Within DFT (r2SCAN), Ba$_{2}$Bi$_{2}$O$_{5}$ (space group No. 46) is found to have a volume of the unit cell of 709.9 Å³, a number of formula units Z of 4 and a volume per atom of 19.72 Å³.

Within PET-OMAD-S (machine-learned potential), InTaO$_{2}$ (space group No. 166) is found to have a volume of the unit cell (hexagonal axes) of 195.9 Å³ and a number of formula units Z of 3.

half-Heusler MgAuSn (space group F-43m) was studied in MS2, where its cell volume (Z = 4) equals 263.5 Å³.

Within DFT (PBEsol), CsInS$_{2}$ (space group No. 166) is found to have a volume of the conventional unit cell (hexagonal axes) of 314.7 Å³ and a number of atoms in the cell of 12.